Computed values

Crystal  Symmetry  Theory  Remark  Result
K2CoSiO4  Pca21, orthorhombic  HSE06  -  size of the largest magnetic moment inside any cobalt atomic sphere 2.51 μB
Mg3MnO4 (magnesium manganese oxide)  Pm-3m, cubic  HSE06  -  size of the largest magnetic moment inside any manganese atomic sphere 4.17 μB
Ag2V3TeS6  Amm2  HSE06  -  size of the largest magnetic moment inside any vanadium atomic sphere 1.22 μB
CsCd(CO3)2  C2/c, monoclinic  HSE06  -  size of the largest magnetic moment inside any oxygen atomic sphere 0.12 μB
hexagonal FeInO3  P63/mmc  HSE06  -  size of the largest magnetic moment inside any iron atomic sphere 3.89 μB
HgMnO3 (mercury manganese oxide)  P-1, triclinic  HSE06  -  size of the largest magnetic moment inside any manganese atomic sphere 2.63 μB
La2ZnRhO6 (lanthanum zinc rhodium oxide)  R-3, rhombohedral  HSE06  -  size of the largest magnetic moment inside any rhodium atomic sphere 0.59 μB
Ag2NiBr6  P21/c  HSE06  -  size of the largest magnetic moment inside any nickel atomic sphere 1.63 μB; size of the largest magnetic moment inside any silver atomic sphere 0.26 μB; size of the largest magnetic moment inside any bromine atomic sphere 0.17 μB
TiVO3  R-3  HSE06  -  size of the largest magnetic moment inside any vanadium atomic sphere 2.08 μB
Sr2AcUO6 (strontium actinium uranium oxide)  P21/c, monoclinic  HSE06  -  size of the largest magnetic moment inside any uranium atomic sphere 0.88 μB
Ca3SbO6  C2/m  HSE06  -  size of the largest magnetic moment inside any oxygen atomic sphere 0.39 μB
Sr2N2I  C2/c, monoclinic  HSE06  -  size of the largest magnetic moment inside any nitrogen atomic sphere 0.14 μB
Cu2Cl3 (copper chloride)  Cc, monoclinic  HSE06  -  size of the largest magnetic moment inside any copper atomic sphere 0.39 μB; size of the largest magnetic moment inside any chlorine atomic sphere 0.10 μB
tetragonal Pr2NiO4  I4/mmm, tetragonal  HSE06  4f moments left out  size of the largest magnetic moment inside any nickel atomic sphere 1.62 μB
Rb3NaCr2Br9  P-3m1  HSE06  -  size of the largest magnetic moment inside any chromium atomic sphere 3.26 μB
C10H14F6N2O4V2  P-1, triclinic  HSE06  -  size of the largest magnetic moment inside any vanadium atomic sphere 0.72 μB; size of the largest magnetic moment inside any oxygen atomic sphere 0.10 μB